compound  space group  functional  conventional cell volume (32 atoms) [Å³]  volume per atom [Å³]
Ag2SbInSe4  Ama2, no. 40  r2SCAN meta-GGA  941.5  29.42